Within r2SCAN, WLa$_6$O$_{12}$ in R$\bar{3}$, no. 148 is found to have a heat capacity at 50 K and constant volume of 80 J/(mol K), a heat capacity at 100 K and constant volume of 192 J/(mol K), a heat capacity at 200 K and constant volume of 332 J/(mol K), a heat capacity at 298 K and constant volume of 393 J/(mol K), a heat capacity at 600 K and constant volume of 450 J/(mol K) and a heat capacity at 1000 K and constant volume of 466 J/(mol K). Zn$_5$Cu$_6$Mg in Cmmm, no. 65 was studied in r2SCAN, where its convex hull distance ΔE$_{hull}$ equals 27 meV/atom, its crystal binding energy relative to isolated atoms equals 2.81 eV per atom, its density of states at the Fermi level equals 0.23 per eV per atom, its band value of the electronic specific heat coefficient equals 6.6 mJ/(mol K²) and its calculated density equals 7.92 g/cc. Within r2SCAN, NiAs-type manganese antimonide (MnSb) is found to have a heat capacity at 50 K and constant volume of 18.8 J/(mol K), a heat capacity at 100 K and constant volume of 36.2 J/(mol K), a heat capacity at 200 K and constant volume of 45.6 J/(mol K), a heat capacity at 298 K and constant volume of 48.0 J/(mol K), a heat capacity at 600 K and constant volume of 49.4 J/(mol K) and a heat capacity at 1000 K and constant volume of 49.8 J/(mol K). Ag$_5$Ca$_6$Si in Cmmm, no. 65 was studied in r2SCAN, where its convex hull distance ΔE$_{hull}$ equals 42 meV/atom, its crystal binding energy relative to isolated atoms equals 2.94 eV per atom, its density of states at the Fermi level equals 0.53 per eV per atom, its band value of the electronic specific heat coefficient equals 15.0 mJ/(mol K²) and its calculated density equals 4.54 g/cc. Within r2SCAN, NiCo$_4$ in I4/m, no. 87 is found to have a phonon contribution to the entropy (T = 50 K) of 6.5 J/(mol K), a phonon contribution to the entropy (T = 100 K) of 35.0 J/(mol K), a phonon contribution to the entropy (T = 200 K) of 96.0 J/(mol K), a phonon contribution to the entropy (T = 298 K) of 140.5 J/(mol K), a phonon contribution to the entropy (T = 600 K) of 224.0 J/(mol K) and a phonon contribution to the entropy (T = 1000 K) of 286.5 J/(mol K). Rh$_2$YCa in P4/mmm, no. 123 was studied in r2SCAN, where its convex hull distance ΔE$_{hull}$ equals 40 meV/atom, its crystal binding energy relative to isolated atoms equals 4.88 eV per atom, its density of states at the Fermi level equals 0.36 per eV per atom, its band value of the electronic specific heat coefficient equals 3.40 mJ/(mol K²) and its calculated density equals 7.09 g/cc. Sn$_3$IrLa$_2$ in Cm, no. 8 was studied in r2SCAN, where its convex hull distance ΔE$_{hull}$ equals 80 meV/atom, its crystal binding energy relative to isolated atoms equals 4.88 eV per atom, its density of states at the Fermi level equals 0.71 per eV per atom, its band value of the electronic specific heat coefficient equals 10.08 mJ/(mol K²), its calculated density equals 8.62 g/cc and its ΔE$_f$ with SOC equals -0.750 eV per atom. Zn2Si2As3P in C2 was studied in r2SCAN, where its heat capacity at 50 K and constant volume equals 43.2 J/(mol K), its heat capacity at 100 K and constant volume equals 96.8 J/(mol K), its heat capacity at 200 K and constant volume equals 154.4 J/(mol K), its heat capacity at 298 K and constant volume equals 176.0 J/(mol K), its heat capacity at 600 K and constant volume equals 192.8 J/(mol K) and its heat capacity at 1000 K and constant volume equals 196.8 J/(mol K). Within r2SCAN+rVV10, amorphous As27Se73 (remark: a learned potential made the glass) is found to have a vibrational entropy at 300 K of 5.17 k_B per atom and a zero-point energy of 25.4 meV/atom. Within r2SCAN, AuPt$_4$Pd in P4/mmm, no. 123 is found to have a convex hull distance ΔE$_{hull}$ of 56 meV/atom, a crystal binding energy relative to isolated atoms of 5.02 eV per atom, a density of states at the Fermi level of 1.31 per eV per atom, a band value of the electronic specific heat coefficient of 18.48 mJ/(mol K²), a calculated density of 19.25 g/cc and a ΔE$_f$ with SOC of 0.012 eV per atom. Within r2SCAN+rVV10, CsAlN$_4$H$_8$ in P4/n, no. 85 is found to have a phonon contribution to the entropy (T = 50 K) of 29 J/(mol K), a phonon contribution to the entropy (T = 100 K) of 74 J/(mol K), a phonon contribution to the entropy (T = 200 K) of 148 J/(mol K), a phonon contribution to the entropy (T = 298 K) of 211 J/(mol K), a phonon contribution to the entropy (T = 600 K) of 358 J/(mol K) and a phonon contribution to the entropy (T = 1000 K) of 490 J/(mol K). Within r2SCAN, Mn$_5$As$_4$ in Cmc2$_1$, no. 36 is found to have a convex hull distance ΔE$_{hull}$ of 22 meV/atom, a crystal binding energy relative to isolated atoms of 3.48 eV per atom, a density of states at the Fermi level of 0.35 per eV per atom, a band value of the electronic specific heat coefficient of 7.38 mJ/(mol K²) and a calculated density of 6.13 g/cc. VNiO$_4$ in C2/m, no. 12 was studied in r2SCAN+U, where its phonon contribution to the entropy (T = 50 K) equals 4.2 J/(mol K), its phonon contribution to the entropy (T = 100 K) equals 19.8 J/(mol K), its phonon contribution to the entropy (T = 200 K) equals 62.4 J/(mol K), its phonon contribution to the entropy (T = 298 K) equals 100.8 J/(mol K), its phonon contribution to the entropy (T = 600 K) equals 187.8 J/(mol K) and its phonon contribution to the entropy (T = 1000 K) equals 259.8 J/(mol K). Within PBEsol+DMFT, TiZr$_3$N in Pm$\bar{3}$m, no. 221 is found to have a γ$_{el}$ of 15.245 mJ/(mol K²). Ti4CN3 in Pm-3m was studied in r2SCAN, where its phonon contribution to the entropy (T = 50 K) equals 1.6 J/(mol K), its phonon contribution to the entropy (T = 100 K) equals 16.0 J/(mol K), its phonon contribution to the entropy (T = 200 K) equals 64.8 J/(mol K), its phonon contribution to the entropy (T = 298 K) equals 114.4 J/(mol K), its phonon contribution to the entropy (T = 600 K) equals 230.4 J/(mol K) and its phonon contribution to the entropy (T = 1000 K) equals 327.2 J/(mol K). WNb$_2$Si$_3$C$_6$ in P3m1, no. 156 was studied in PBEsol+DMFT, where its γ$_{el}$ equals 10.31 mJ/(mol K²).